Simulation summary

We ran r2SCAN+rVV10 on Se2F (P1, triclinic) and found that its computed smallest direct band-gap energy Eg,dir is 1.29 eV.

We ran r2SCAN on LaZrIn6 (P4/mmm, tetragonal) (remark: metallic, and in good metals electrons carry most of the heat) and found that its Pugh's ductility index (B/G) is 2.28, its longitudinal sound velocity is 3.67 km s⁻¹, its transverse acoustic velocity is 1.93 km s⁻¹, its mean acoustic wave velocity is 2.16 km s⁻¹, its Debye temp. is 221 K and its amorphous limit of the lattice thermal conductivity is 0.50 W/(m·K).

When Ga2Ti7O6 (C2/m, monoclinic) is calculated with r2SCAN, the ħΩ_p is 1.9 eV, the rms electron speed at EF is 0.23 ×10⁶ m/s, the Fermi-level density of states g(EF) summed over spin is 0.32 per eV per atom, the dimensionless electron–phonon coupling (EPC) strength λ is 0.38, the transport e-ph coupling strength (λtr) is 0.40 and the median phonon energy weighted by α_tr²F(ω)/ω is 28 meV.

We ran r2SCAN on Hf3TiO8 (P-1) and found that its αa (300 K) is 8.4 ppm/°C, its thermal expansion coefficient along the b axis at room temperature is 17.3 ppm/°C and its c-axis CTE at room temperature is -2.6 ppm/°C.

We ran r2SCAN with HSE06 band edges on Tb on the Li site (Tb_Li) in LiTbSe2 (R-3m, rhombohedral) (remark: further charges may be stable; 4f levels left out) and found that its charge-state transition level (+/2+) referenced to the VBM is 2.24 eV, its charge-state transition level (+/2+) under the CBM is 0.06 eV, its charge-state transition level (0/+) referenced to the VBM is 2.29 eV and its donor ionization energy (0/+) is 0.02 eV.

We ran r2SCAN on Ag2Al2GeS6 (C2/m, monoclinic) and found that its distance to the convex hull is 98 meV atom⁻¹, its atomization energy per atom is 3.81 eV/atom and its volumetric mass density is 3.98 g/cm^3.

We ran DD-PBE0 on GaSeCl (P21/m, monoclinic) (lattice fixed to that of GaSCl) and found that its computed band gap is 3.7 eV.

When Co9Cu5 (Amm2, orthorhombic) (+2.4% isotropic strain within the (001) plane) is calculated with PBEsol, the D(E) averaged from about 0.4 eV below to about 0.4 eV above EF is 1.000 states/eV per atom, the spin polarization near the Fermi level is -63.92 %, the maximum site-projected spin moment is 1.604 Bohr magnetons and the ⟨σ∥⟩ (tension positive) is 7.944 GPa.